compound & space group & theory & result \\
\hline
Ta5Ru3 & Cmmm & r²SCAN & colour CIELAB (L*) 83; colour CIELAB (a*) 0.00; colour CIELAB (b*) 2; colour CIELAB (C*) 2 \\
strontium palladium vanadium oxide SrPdV$_{2}$O$_{8}$ & P$\bar{3}$m1 & r²SCAN & field gradient Vzz (Sr) -11.5 ×10²¹ V/m²; field gradient's asymmetry (Sr) 0.00; quadrupole coupling size (Sr) 85.0 MHz; highest NQR line (Sr) 14.2 MHz; field gradient Vzz (V) 0.50 ×10²¹ V/m²; field gradient's asymmetry (V) 0.00 \\
barium strontium titanium oxide BaSr$_{2}$Ti$_{2}$O$_{7}$ & I4/mmm & r²SCAN & bulk modulus 150 GPa \\
rubidium sodium yttrium chloride RbNa$_{2}$YCl$_{6}$ & R3 & GGA-PBEsol & elastic Debye temperature 176.2 K \\